DFT results

RPA, on RPBE's structures gives a (001)-oriented surface of ThLi2Ge2 (space group I4/mmm) (sites: 1) a nitrogen adsorption energy in the random phase approximation of -0.90 eV.